| Compound | Symmetry | Method | Result |
|---|---|---|---|
| BaAlPbH | P3m1 | r2SCAN shifted to the HSE06 gap + SOC | calculated excess of the optical onset over the energy gap 0.15 eV; E_onset (direct absorption, α = 10/μm) 1.41 eV; direct absorption coefficient at 589 nm 36 per μm; maximum theoretical PV efficiency for a 0.5-micrometer-thick absorber (direct absorption only) 11.7 % |
| C9H6EuN3O7 | P-1 | r2SCAN+rVV10 shifted to the HSE06 gap | calculated excess of the optical onset over the energy gap 0.00 eV; E_onset (direct absorption, α = 10/μm) 1.95 eV; maximum theoretical PV efficiency for a 0.5-micrometer-thick absorber (direct absorption only) 20.2 % |
| stannite-type Ag2ZnSnS4 | - | r2SCAN shifted to the HSE06 gap | calculated excess of the optical onset over the energy gap 0.02 eV; E_onset (direct absorption, α = 10/μm) 2.54 eV; direct absorption coefficient at 589 nm 5.5 per μm; maximum theoretical PV efficiency for a 0.5-micrometer-thick absorber (direct absorption only) 31.9 % |
| Ti2V(PO4)3 | #167 | r2SCAN+U shifted to the HSE06 gap | calculated excess of the optical onset over the energy gap 0.01 eV; E_onset (direct absorption, α = 10/μm) 0.46 eV; direct absorption coefficient at 589 nm 0.00 per μm; maximum theoretical PV efficiency for a 0.5-micrometer-thick absorber (direct absorption only) 4.0 % |
| Ga2SeS2 | #9 | r2SCAN shifted to the HSE06 gap | calculated excess of the optical onset over the energy gap 0.15 eV; E_onset (direct absorption, α = 10/μm) 3.60 eV; direct absorption coefficient at 589 nm 0.00 per μm; maximum theoretical PV efficiency for a 0.5-micrometer-thick absorber (direct absorption only) 13.7 % |
| Cs2TiPo3O12 | R-3m | r2SCAN shifted to the HSE06 gap | calculated excess of the optical onset over the energy gap 0.62 eV; E_onset (direct absorption, α = 10/μm) 2.47 eV; direct absorption coefficient at 589 nm 1.7 per μm; maximum theoretical PV efficiency for a 0.5-micrometer-thick absorber (direct absorption only) 14.1 % |
| Mn3NpO6F2 | C2/m | r2SCAN+U shifted to the HSE06 gap | calculated excess of the optical onset over the energy gap 0.23 eV; E_onset (direct absorption, α = 10/μm) 2.53 eV; direct absorption coefficient at 589 nm 7.8 per μm; maximum theoretical PV efficiency for a 0.5-micrometer-thick absorber (direct absorption only) 20.1 % |
| Rb3NbPo2Se2 | #42 | r2SCAN+rVV10 shifted to the HSE06 gap | calculated excess of the optical onset over the energy gap 0.03 eV; E_onset (direct absorption, α = 10/μm) 2.38 eV; direct absorption coefficient at 589 nm 4.0 per μm; maximum theoretical PV efficiency for a 0.5-micrometer-thick absorber (direct absorption only) 25.1 % |
| MnNbO3 | P-1 | r2SCAN+U shifted to the HSE06 gap | calculated excess of the optical onset over the energy gap 0.16 eV; E_onset (direct absorption, α = 10/μm) 2.10 eV; direct absorption coefficient at 589 nm 10 per μm; maximum theoretical PV efficiency for a 0.5-micrometer-thick absorber (direct absorption only) 23.1 % |
| FrNi(SeO4)2 | #2 | r2SCAN+U shifted to the HSE06 gap | calculated excess of the optical onset over the energy gap 0.10 eV; E_onset (direct absorption, α = 10/μm) 2.54 eV; direct absorption coefficient at 589 nm 0.00 per μm; maximum theoretical PV efficiency for a 0.5-micrometer-thick absorber (direct absorption only) 13.7 % |
| Ag3OsF8 | P2 | r2SCAN+rVV10 shifted to the HSE06 gap | calculated excess of the optical onset over the energy gap 0.13 eV; E_onset (direct absorption, α = 10/μm) 2.34 eV; direct absorption coefficient at 589 nm 4.0 per μm; maximum theoretical PV efficiency for a 0.5-micrometer-thick absorber (direct absorption only) 27.5 % |
| K3TaPo3Se | #160 | r2SCAN shifted to the HSE06 gap + SOC | calculated excess of the optical onset over the energy gap 0.03 eV; E_onset (direct absorption, α = 10/μm) 1.94 eV; direct absorption coefficient at 589 nm 13 per μm; maximum theoretical PV efficiency for a 0.5-micrometer-thick absorber (direct absorption only) 31.7 % |
| BiIrBr6 (bismuth iridium bromide) | #5 | r2SCAN shifted to the HSE06 gap + SOC | calculated excess of the optical onset over the energy gap 0.12 eV; E_onset (direct absorption, α = 10/μm) 2.54 eV; direct absorption coefficient at 589 nm 0.00 per μm; maximum theoretical PV efficiency for a 0.5-micrometer-thick absorber (direct absorption only) 14.1 % |
| KAgZrS3 | P21/m | r2SCAN shifted to the HSE06 gap | calculated excess of the optical onset over the energy gap 0.68 eV; E_onset (direct absorption, α = 10/μm) 2.98 eV; direct absorption coefficient at 589 nm 0.54 per μm; maximum theoretical PV efficiency for a 0.5-micrometer-thick absorber (direct absorption only) 14.5 % |
| Y2ReO5 (yttrium rhenium oxide) | #87 | r2SCAN shifted to the HSE06 gap | calculated excess of the optical onset over the energy gap 0.08 eV; E_onset (direct absorption, α = 10/μm) 3.76 eV; direct absorption coefficient at 589 nm 1.1 per μm; maximum theoretical PV efficiency for a 0.5-micrometer-thick absorber (direct absorption only) 17.3 % |
| C30H30CoN4O10 | #2 | r2SCAN+rVV10 shifted to the HSE06 gap | calculated excess of the optical onset over the energy gap 0.53 eV; E_onset (direct absorption, α = 10/μm) 3.32 eV; direct absorption coefficient at 589 nm 0.00 per μm; maximum theoretical PV efficiency for a 0.5-micrometer-thick absorber (direct absorption only) 3.8 % |
| Na2Ca3CeSe6 (sodium calcium cerium selenide) | #12 | r2SCAN+rVV10 shifted to the HSE06 gap | calculated excess of the optical onset over the energy gap 0.30 eV; E_onset (direct absorption, α = 10/μm) 2.42 eV; direct absorption coefficient at 589 nm 0.23 per μm; maximum theoretical PV efficiency for a 0.5-micrometer-thick absorber (direct absorption only) 16.2 % |
| Ca4AsCl5 | #12 | r2SCAN+rVV10 shifted to the HSE06 gap | calculated excess of the optical onset over the energy gap 0.04 eV; E_onset (direct absorption, α = 10/μm) 3.82 eV; direct absorption coefficient at 589 nm 0.00 per μm; maximum theoretical PV efficiency for a 0.5-micrometer-thick absorber (direct absorption only) 10.4 % |
| Tl2PbPu3O12 (thallium lead plutonium oxide) | #5 | r2SCAN shifted to the HSE06 gap | calculated excess of the optical onset over the energy gap 0.01 eV; E_onset (direct absorption, α = 10/μm) 2.51 eV; direct absorption coefficient at 589 nm 0.00 per μm; maximum theoretical PV efficiency for a 0.5-micrometer-thick absorber (direct absorption only) 12.4 % |
| RbNpBr6 (rubidium neptunium bromide) | #12 | r2SCAN+rVV10 shifted to the HSE06 gap | calculated excess of the optical onset over the energy gap 0.54 eV; E_onset (direct absorption, α = 10/μm) 2.43 eV; direct absorption coefficient at 589 nm 2.2 per μm; maximum theoretical PV efficiency for a 0.5-micrometer-thick absorber (direct absorption only) 18.3 % |
| PuBr2Cl2 | #65 | r2SCAN+rVV10 shifted to the HSE06 gap | calculated excess of the optical onset over the energy gap 0.31 eV; E_onset (direct absorption, α = 10/μm) 2.54 eV; direct absorption coefficient at 589 nm 0.00 per μm; maximum theoretical PV efficiency for a 0.5-micrometer-thick absorber (direct absorption only) 12.3 % |
| Rb2NbCl6 (rubidium niobium chloride) | #139 | r2SCAN+rVV10 shifted to the HSE06 gap | calculated excess of the optical onset over the energy gap 0.23 eV; E_onset (direct absorption, α = 10/μm) 3.09 eV; direct absorption coefficient at 589 nm 0.11 per μm; maximum theoretical PV efficiency for a 0.5-micrometer-thick absorber (direct absorption only) 5.0 % |
| CdZnO2 (cadmium zinc oxide) | #156 | r2SCAN shifted to the HSE06 gap | calculated excess of the optical onset over the energy gap 0.32 eV; E_onset (direct absorption, α = 10/μm) 2.48 eV; direct absorption coefficient at 589 nm 5.7 per μm; maximum theoretical PV efficiency for a 0.5-micrometer-thick absorber (direct absorption only) 22.6 % |
| MoO2 (molybdenum oxide) | #160 | r2SCAN+U+rVV10 shifted to the HSE06 gap | calculated excess of the optical onset over the energy gap 1.12 eV; E_onset (direct absorption, α = 10/μm) 2.54 eV; direct absorption coefficient at 589 nm 0.00 per μm; maximum theoretical PV efficiency for a 0.5-micrometer-thick absorber (direct absorption only) 7.1 % |